{"formula": "Hf2Rh3Al", "sg": "P-3m1", "xc": "r²SCAN", "imaginary part of the interband dielectric function at 3 eV": 13, "imaginary part of the interband dielectric function at 5 eV": 13}